Calculated properties

r2SCAN gives orthorhombic As1 La2 Pd8 (Amm2) a ρλ figure of merit along the worst transport axis of 42.1 ×10⁻¹⁶ Ω m².
r2SCAN gives rhombohedral Ba3 Bi1 Pd8 (R3m) a ρλ figure of merit along the worst transport axis of 75.5 ×10⁻¹⁶ Ω m².